First-principles data

Mg<sub>8</sub>Au<sub>2</sub>In in C2/m by r²SCAN => energy above hull (E<sub>hull</sub>) 69 meV/atom, cohesive energy of the solid 2.37 eV/atom, DOS at the Fermi level 0.39 per eV per atom, γ<sub>band</sub> 10.2 mJ/(mol K²), D<sub>calc</sub> 4.85 g cm⁻³, spin-orbit-corrected formation energy per atom -0.296 eV/atom
MnGaIn in Amm2 by PBEsol+DMFT => Sommerfeld parameter γ 49.32 mJ/(mol K²)
W<sub>4</sub>Mn in I4/m by PBEsol+DMFT => Sommerfeld parameter γ 26.250 mJ/(mol K²)
HfB in Cmcm by PET-OMAD-S (machine-learned potential) => frequency of the lowest Γ-point optical mode (negative values denote imaginary frequencies) 148.0 cm-1, average linear CTE at 300 K 4.979 10⁻⁶/K, Grüneisen parameter at 300 K 1.004, heat capacity C<sub>p</sub> at 300 K 39.80 J/(mol K), entropy (298.15 K) 45.32 J/(mol K)
Ti<sub>4</sub>IrZn<sub>3</sub> in P4/mmm by PBEsol+DMFT => Sommerfeld parameter γ 18.648 mJ/(mol K²)
NaCoPO<sub>4</sub> in P2<sub>1</sub>/c by r2SCAN+U => C<sub>V</sub> at 50 K 25.2 J/(mol K), C<sub>V</sub> at 100 K 58.1 J/(mol K), C<sub>V</sub> at 200 K 98.0 J/(mol K), C<sub>V</sub> at 298 K 121.8 J/(mol K), C<sub>V</sub> at 600 K 154.0 J/(mol K), C<sub>V</sub> at 1000 K 165.9 J/(mol K)
Ba<sub>8</sub>Au<sub>3</sub>Zn in R-3m by r2SCAN+rVV10 => energy above hull (E<sub>hull</sub>) 55 meV/atom, cohesive energy of the solid 2.95 eV/atom, DOS at the Fermi level 0.96 per eV per atom, γ<sub>band</sub> 27.2 mJ/(mol K²), D<sub>calc</sub> 5.03 g cm⁻³, spin-orbit-corrected formation energy per atom -0.369 eV/atom
ZrPd<sub>3</sub>Al<sub>2</sub> in P4/mmm by r²SCAN => energy above hull (E<sub>hull</sub>) 48 meV/atom, cohesive energy of the solid 5.03 eV/atom, DOS at the Fermi level 0.50 per eV per atom, γ<sub>band</sub> 7.08 mJ/(mol K²), D<sub>calc</sub> 8.32 g cm⁻³
Ca<sub>2</sub>Ni<sub>3</sub>IrSb<sub>4</sub> in P-4m2 by r²SCAN => energy above hull (E<sub>hull</sub>) 57 meV/atom, cohesive energy of the solid 4.06 eV/atom, DOS at the Fermi level 0.64 per eV per atom, γ<sub>band</sub> 15.0 mJ/(mol K²), D<sub>calc</sub> 7.74 g cm⁻³, spin-orbit-corrected formation energy per atom -0.515 eV/atom
Nb4Ru5In in P4/mmm by r²SCAN => energy above hull (E<sub>hull</sub>) 67 meV/atom, cohesive energy of the solid 6.23 eV/atom, DOS at the Fermi level 0.95 per eV per atom, γ<sub>band</sub> 22.4 mJ/(mol K²), D<sub>calc</sub> 10.32 g cm⁻³
Ag5Au2Zn in Pbam by r²SCAN => energy above hull (E<sub>hull</sub>) 17 meV/atom, cohesive energy of the solid 2.91 eV/atom, DOS at the Fermi level 0.28 per eV per atom, γ<sub>band</sub> 5.20 mJ/(mol K²), D<sub>calc</sub> 12.26 g cm⁻³, spin-orbit-corrected formation energy per atom -0.077 eV/atom
Cu2PdSn in P4/mmm by PET-OMAD-S (machine-learned potential) => average linear CTE at 300 K 20.26 10⁻⁶/K, Grüneisen parameter at 300 K 2.873, heat capacity C<sub>p</sub> at 300 K 101.64 J/(mol K), entropy (298.15 K) 161.04 J/(mol K)